In<sub>5</sub>Ga<sub>3</sub>P<sub>4</sub>As<sub>4</sub> (space group R3m), neutral missing phosphorus atom (site 2 of 4), 48-atom supercell, referenced to the pure elements by DFT-PBEsol -> ΔE<sub>f</sub> 2.71 eV
SrAg<sub>2</sub>SnSe<sub>2</sub>S<sub>2</sub> (space group C2) by r2SCAN+rVV10 and r2SCAN -> conduction-band Fröhlich electron–phonon coupling constant 1.09, E<sub>b</sub> (electron polaron) 21 meV, electron polaron effective mass 0.33 mₑ, hole Fröhlich coupling constant 1.31, hole polaron binding energy 26 meV, h⁺ polaron eff. mass 0.49 mₑ
Mg<sub>2</sub>Pt<sub>2</sub>ZnSi (space group Ibam) by DFT (r2SCAN) -> Pt 5d projected DOS at the Fermi level (states/eV per Pt atom) 0.18, Zn 3d projected DOS at the Fermi level (states/eV per Zn atom) 0.007, Si 3p projected DOS at the Fermi level (states/eV per Si atom) 0.45
C5H8LiNO4 (space group P1), electron carriers by r2SCAN + spin-orbit coupling (remark: The electrons are so heavy that they may hop rather than move in bands, which the calculation assumes) -> Seebeck coefficient (1e+18 cm⁻³ doping, 900 K) -788 μV/K, Seebeck coefficient (1e+19 cm⁻³ doping, 900 K) -589 μV/K, Seebeck coefficient (1e+20 cm⁻³ doping, 900 K) -391 μV/K, Seebeck coefficient (1e+21 cm⁻³ doping, 900 K) -192 μV/K
IrAl<sub>2</sub> (space group Immm) by MACE-MPA-0 (machine-learned potential) -> bulk modulus 195 GPa
CsPuBr2Cl6 (space group P-1) by r2SCAN+rVV10 -> modulus of the Pu atomic spin moment with SO coupling 2.94 μ_B, total spin mag. moment incl. SO coupling 2.86 μB per formula unit
delafossite silver indium oxide (space group R-3m), chlorine-on-oxygen substitution, reservoirs: phases into which the host would decompose by r2SCAN with HSE06 band edges (remark: further charges may be stable) -> formation energy with the Fermi level at midgap 2.15 eV
LaAg<sub>2</sub>Sb<sub>2</sub> (space group Cmcm) by r2SCAN+rVV10 -> electric field gradient (EFG) V<sub>zz</sub> at lanthanum nuclei 2.20 ×10²¹ V/m², La-site field-gradient asymmetry parameter 0.47, La NQCC (absolute value) 11.0 MHz, maximum lanthanum nuclear quadrupole resonance (NQR) frequency 2.29 MHz
Sr<sub>2</sub>ZnTeO<sub>6</sub> (space group C2/m), hole-type charge carriers by r2SCAN + spin-orbit coupling -> Seebeck coefficient (1e+18 cm⁻³ doping, 900 K) 840 μV/K, Seebeck coefficient (1e+19 cm⁻³ doping, 900 K) 641 μV/K, Seebeck coefficient (1e+20 cm⁻³ doping, 900 K) 443 μV/K, Seebeck coefficient (1e+21 cm⁻³ doping, 900 K) 247 μV/K
ZrSnO<sub>4</sub> (space group Cmmm) by optB86b-vdW+U -> calculated electronic band gap 2.22 eV
Sr2MgAg2Zn (space group Ibam) by DFT (r2SCAN) -> E<sub>f</sub> -0.21 eV per atom
TaRuNiCu (space group Pmmm), using the TaRuPtCu cell parameters by DFT (r2SCAN) (remark: doubtful) -> average electron speed at the Fermi level 3.417 10⁵ m/s
MgPd(100) covered by GdSb(100) by r2SCAN+rVV10 -> work of separation 2.78 J/m2, closest atomic contact across the interface 2.81 Å, work function difference (GdSb minus MgPd) -0.442 eV
Sr<sub>2</sub>AlGe<sub>3</sub> (space group Fmmm) by DFT (r2SCAN) -> electric field gradient (EFG) V<sub>zz</sub> at aluminum nuclei -0.83 ×10²¹ V/m², Al-site field-gradient asymmetry parameter 0.60, Al NQCC (absolute value) 2.93 MHz, maximum aluminum nuclear quadrupole resonance (NQR) frequency 0.828 MHz
PrBiSe<sub>2</sub> (space group R-3m) by Meep, on r2SCAN+rVV10 -> polarization extinction ratio (PER) of the wire grid at 248 nm 21.0 dB, transmission of the wire grid at 248 nm 46 %
TiPdGe (space group P-62m) by DFT (r2SCAN) -> average Bader charge of Ti 1.45 e, average Bader charge of Pd -0.80 e, average Bader charge of Ge -0.64 e
Sr<sub>2</sub>NiZn<sub>2</sub>As<sub>3</sub> (space group P6<sub>3</sub>/mmc) by DFT (r2SCAN) -> electric field gradient (EFG) V<sub>zz</sub> at strontium nuclei -2.39 ×10²¹ V/m², Sr-site field-gradient asymmetry parameter 0.00, Sr NQCC (absolute value) 17.7 MHz, maximum strontium nuclear quadrupole resonance (NQR) frequency 2.94 MHz, electric field gradient (EFG) V<sub>zz</sub> at nickel nuclei 0.34 ×10²¹ V/m², Ni-site field-gradient asymmetry parameter 0.00
HfTi<sub>3</sub>O<sub>8</sub> (space group Pm) by DFT (r2SCAN) -> lowest ω<sub>opt</sub>(Γ) (< 0 if imaginary) 24.24 cm⁻¹, mean high-frequency relative permittivity 3.671, orientationally averaged refractive index in the long-wavelength limit 1.916
Rh<sub>2</sub>PtCu<sub>3</sub> (space group Amm2) by optB88-vdW -> DOS near E<sub>F</sub> (about ±0.2 eV) 1.200 states/eV per atom
MgRuGa (space group Amm2) by PET-MAD-S 1.6 (machine-learned potential) -> E<sub>f</sub> -0.27 eV per atom
CsLiHgTe2 (space group I-4m2) by DFT-PBEsol -> a-axis length 4.602 Å, c-axis length 15.38 Å, mass density 6.071 g/cm^3, nearest-neighbor distance averaged over all atoms 3.068 Å
FrLiAmO<sub>3</sub> (space group Cmcm) by DFT (r2SCAN) -> average volume of francium atoms by Bader partitioning 37.1 Å^3, average volume of lithium atoms by Bader partitioning 2.9 Å^3, average volume of americium atoms by Bader partitioning 16.8 Å^3, average volume of oxygen atoms by Bader partitioning 16.4 Å^3
MnP2O7 (space group P-1) by r2SCAN+U -> energy above the convex hull 9 meV/atom, mass density 3.14 g/cm^3
Ti<sub>6</sub>WIr<sub>5</sub> (space group Cmmm) by DFT (r2SCAN) -> electronic density of states N(E<sub>F</sub>) with SO coupling 0.64 per eV per atom, SOC-corrected cohesive energy 6.44 eV per atom